With r2SCAN, we obtain for CoCu2Al8 in C2/m an interband ε2 (3 eV) of 21 and an interband ε2 (5 eV) of 6.1. With r2SCAN, we obtain for LiPdPb in P63/mmc an interband ε2 (0.5 eV) of 59, an interband ε2 (0.75 eV) of 39, an interband ε2 (1 eV) of 24, an interband ε2 (1.25 eV) of 25, an interband ε2 (1.5 eV) of 20 and an interband ε2 (2 eV) of 7.6. With r2SCAN, we obtain for LaScSe2 in R3m an interband ε2 (0.5 eV) of 40, an interband ε2 (0.75 eV) of 66, an interband ε2 (1 eV) of 36, an interband ε2 (1.25 eV) of 15, an interband ε2 (1.5 eV) of 7.7 and an interband ε2 (2 eV) of 3.4. Calculations on IrPd5 in P-6m2 with r2SCAN yield an interband ε2 (0.5 eV) of 129, an interband ε2 (0.75 eV) of 81, an interband ε2 (1 eV) of 47, an interband ε2 (1.25 eV) of 35, an interband ε2 (1.5 eV) of 27 and an interband ε2 (2 eV) of 21.